r²SCAN gives Ag₉Si₂O₈(NO₃) (P1, No. 1) a nitrogen electric field gradient (Vzz) of -1.56 ×10²¹ V/m², a nitrogen electric field gradient (EFG) asymmetry parameter of 0.02, an unsigned quadrupole coupling constant (QCC) of N of 0.771 MHz and a max. NQR freq. (N) of 0.583 MHz.
r²SCAN predicts that Ti₆NbSb (Amm2, No. 38) has a niobium electric field gradient (Vzz) of 4.70 ×10²¹ V/m², a niobium electric field gradient (EFG) asymmetry parameter of 0.93, an unsigned quadrupole coupling constant (QCC) of Nb of 36.3 MHz, a max. NQR freq. (Nb) of 5.61 MHz, an antimony electric field gradient (Vzz) of 3.60 ×10²¹ V/m² and an antimony electric field gradient (EFG) asymmetry parameter of 0.58.
r²SCAN predicts that TaNiRuZn (I4̄m2, No. 119) has a zinc electric field gradient (Vzz) of 0.12 ×10²¹ V/m², a zinc electric field gradient (EFG) asymmetry parameter of 0.00, an unsigned quadrupole coupling constant (QCC) of Zn of 0.364 MHz and a max. NQR freq. (Zn) of 0.109 MHz.
r²SCAN gives La₂IrPd (P2₁/m, No. 11) a palladium electric field gradient (Vzz) of 6.65 ×10²¹ V/m², a palladium electric field gradient (EFG) asymmetry parameter of 0.08, an unsigned quadrupole coupling constant (QCC) of Pd of 106 MHz and a max. NQR freq. (Pd) of 31.8 MHz.